Li$_{5}$YS$_{4}$ in Immm, #71; r²SCAN; energy of the cheapest swap of two unlike atoms: 1.64 eV
Na$_{3}$GeSe$_{3}$ in P2$_{1}$/c, #14; r2SCAN+rVV10; energy of the cheapest swap of two unlike atoms: 2.40 eV
GdTiTaO$_{6}$ in P2$_{1}$/c, #14, elements: metals; r²SCAN; energy of the cheapest swap of two unlike atoms: 0.10 eV